DFT results

Within GGA-PBEsol, monoclinic CuSn in P2_1/m, monoclinic is found to have a formation energy of -0.01 eV per atom.
triclinic HfZrTiTe5S in P1, triclinic was studied in r2SCAN+rVV10 (remark: doubtful: it includes the strain energy of another functional's geometry), where its formation energy equals -1.07 eV per atom.
orthorhombic InPS4 in C222_1, orthorhombic was studied in r2SCAN+rVV10, where its formation energy equals -0.46 eV per atom.
Within PET-OMAD-S (machine-learned potential), cubic Ag3VTe4 in P-43m, cubic is found to have a formation energy of -0.08 eV per atom.